crystal  symmetry  system  theory  result
CdGeN2  I-42d  (110) surface, 3.5 Å film  DFT-HSE06  surface energy 1.38 J/m2
TiPaAlO$_6$  No. 163  -  DFT-r2SCAN  distance to the next valence band 0.20 eV